Computed values

titanium molybdenum silicide (TiMoSi2) [Pmmm, #47] by SCAN => unit cell volume (Z = 1) 56.86 Å³
Co10Ge3Si7 [Pmc21] by r²SCAN => unit cell volume 477.6 Å³, number of atoms in the cell 40